## Na2Ni3O7 in P-1
r2SCAN+U results
electron occupation of the 3d subshell per nickel atom: 7.9
centre of gravity of the occupied Ni 3d states with respect to the top of the valence band: -3.99 eV
electron occupation of the 2p subshell per oxygen atom: 4.9
centre of gravity of the occupied O 2p states with respect to the top of the valence band: -3.09 eV

## CaCu2O3 in Pmmn, Cu(2p3/2) photoemission peak
DFT-HSE06 results
electron binding energy with the valence band edge E_v taken as zero: 929.54 eV

## V4GaAlN2(0001) in P-6m2, half a layer of Ga termination above V
DFT-r2SCAN results
specific surface energy: 2.34 J/m^2

## Li6Co2OF11 in P1
r2SCAN+U results
average electron effective mass: 15.00 mₑ

## MgPtAsO6 in P-31c
DFT-r2SCAN results
electron occupation of the 2p subshell per oxygen atom: 4.9
normalized first moment of the occupied O 2p projected density of states about E_F: -3.55 eV

## Sc3Rh2Zn in P4/mmm
DFT-r2SCAN results
mean Bader charge on scandium atoms: 1.54 e
mean Bader charge on rhodium atoms: -1.72 e
mean Bader charge on zinc atoms: -1.18 e

## WRu2Zn in Fm-3m
DFT-r2SCAN results
remark: metallic, and in good metals electrons carry most of the heat
electronic thermal conductivity κ_e at 300 K estimated using the Wiedemann-Franz law: 36 W/m-K
K/G: 2.20
longitudinal elastic wave velocity (v_l): 5.82 km s⁻¹
v_t: 3.10 km s⁻¹
average speed of sound: 3.46 km s⁻¹
Debye temp.: 427 K
κ_min: 1.1 W/m-K

## Pu2ClF6 in Immm
r2SCAN+U results
mean Bader charge on plutonium atoms: 2.59 e
mean Bader charge on chlorine atoms: -0.64 e
mean Bader charge on fluorine atoms: -0.76 e

## BaMgIr in P4/nmm
DFT-r2SCAN results
reflectance at 450 nm: 50 %
reflectance at 550 nm: 52 %
reflectance at 633 nm: 50 %
reflectance at 650 nm: 49 %

## NaBi2ScO6 in R3
DFT-HSE06 results
calculated minimum vertical gap between the valence and conduction bands: 1.78 eV
calculated energy gap including spin-orbit interaction: 1.70 eV
calculated minimum direct band gap with spin-orbit coupling: 1.73 eV

## CaMgNiF6 in P-31c
r2SCAN+U results
K/G: 2.29
longitudinal elastic wave velocity (v_l): 6.21 km s⁻¹
v_t: 3.26 km s⁻¹
average speed of sound: 3.65 km s⁻¹
Debye temp.: 467 K
κ_min: 1.3 W/m-K

## fresnoite-type Ba2TiGe2O8(1 1 0) in P4bm, half a layer of O termination above Ba, from the bulk band edges
DFT-HSE06 results
E_vac − E_CBM: 1.40 eV

## RbTlMn2Br8 in P-3
r2SCAN+U+rVV10 results
energy offset ΔE to the next same-spin valence band: 0.01 eV

## BaEuAg2As2 in P-3m1
r2SCAN+rVV10 results
saturation magnetisation μ_0M_s: 0.54 T
spin polarisation P(E_F): 95 %

## Y3As2S in Immm
DFT-r2SCAN results
bulk resistivity at room temperature: 17.0 μΩ cm

## SrAg2CuF6 in P2_1/c
DFT-r2SCAN results
single-crystal elastic constant C11: 92.9 GPa
single-crystal elastic constant C12: 69.9 GPa
single-crystal elastic constant C13: 52.0 GPa
single-crystal elastic constant C22: 104 GPa
single-crystal elastic constant C23: 48.9 GPa
single-crystal elastic constant C33: 72.6 GPa